Crystal & Space group & Functional & Remark & E_mix (ref. Ca3SbBr3 and Ca3SbCl3, both Pm-3m) [meV per atom] \\
\hline
Ca3SbBr2Cl & P4/mmm & DFT-LDA & doubtful: it includes the strain energy of another functional's geometry & 2.817 \\